When bismuth antimonide (BiSb) [#186] is calculated with PET-OMat-S (machine-learned potential), the cell volume V (Z = 2) is 165.5 Å³.

We ran r2SCAN+rVV10 on Al₂PdF₈ [#12] and found that its cell volume V (22 atoms) is 279.2 Å³.

We ran DFT (r2SCAN) on PtZn2Ga [P4/mmm] and found that its cell volume V (Z = 1) is 59.38 Å³.

We ran DFT (r2SCAN) on uranyl sulfate (UO₂(SO₄)) [#144] and found that its cell volume V is 402.5 Å³ and its number of formula units Z is 3.

When lanthanum stannate (La₂Sn₂O₇) [#227] is calculated with HSEsol, the cell volume V is 1199 Å³ and the number of atoms in the cell is 88.

We ran DFT (r2SCAN) on quaternary Heusler GaCoFeCr (remark: doubtful: the cells may be in different spin or electronic states, so their differences needn't come from the stated change) and found that its cell volume V (16 atoms) is 202.0 Å³.

When CuPd₂Fe [#123] is calculated with TM, the cell volume V is 52.98 Å³, the number of formula units Z is 1 and the volume per atom is 13.24 Å³.

When niobium digermanide (NbGe₂) [#70] is calculated with DFT-PBE, the cell volume V (Z = 8) is 396.1 Å³.

We ran r2SCAN+rVV10 on ScRbTe₂O₈ [#13] and found that its cell volume V (24 atoms) is 328.6 Å³ and its volume per atom is 13.69 Å³.

When NbLa₂O₄ [#87] is calculated with r2SCAN+rVV10, the cell volume V (Z = 4) is 467.6 Å³.

We ran r2SCAN+U on VIn₃O₆ [#148] and found that its cell volume V (hexagonal axes) is 744.0 Å³ and its number of formula units Z is 6.

We ran r2SCAN+D3(BJ) on Pt₂ZrS₃Se₃ [#156] and found that its cell volume V (9 atoms) is 188.9 Å³ and its volume per atom is 20.99 Å³.

When Fe₃O₈ [#166] is calculated with hybrid DFT (HSE06), the cell volume V (hexagonal axes, 33 atoms) is 356.7 Å³.

When CdMnSSe [Pmm2] is calculated with SevenNet-l3i5 (machine-learned potential), the cell volume V is 208.1 Å³, the number of atoms in the cell is 8 and the volume per atom is 26.02 Å³.

We ran DFT (r2SCAN) on ScKFr₂Cl₆ [#225] and found that its cell volume V (Z = 4) is 1317 Å³ and its volume per atom is 32.93 Å³.

When orthorhombic gadolinium orthoferrite is calculated with r2SCAN+U, the cell volume V (Z = 4) is 230.8 Å³.